First-principles data

Np2NCl3 (C2/m, #12), 237Np nuclear gamma resonance (NGR) spectrum
functional: r²SCAN
mean isomer shift δ with respect to NpAl2: 23 mm/s